Crystal; Functional; Remark; E_form [eV per atom]
amorphous silicon magnesium titanium oxynitride (Mg/(Si+Mg+Ti) = 0.4, Ti/(Si+Mg+Ti) = 0.1, N/(N+O) = 0.22); DFT (r2SCAN); a learned potential made the glass; -2.508
amorphous Si95Ta5 oxide; DFT (r2SCAN); a learned potential made the glass; -2.913
amorphous Si0.74Al0.26O1.87; DFT (r2SCAN); a learned potential made the glass; -2.927